{"formula": "Cu2In2Te3S", "sg": "C2", "xc": "r2SCAN+rVV10", "bulk modulus [GPa]": 57}
{"formula": "YInSe3", "sg": "R3m", "xc": "r2SCAN+rVV10", "bulk modulus [GPa]": 37}